Simulation summary

InNaH2O2 [C2] was studied in PBE, where its unit cell volume (Z = 2) equals 152.3 Å³.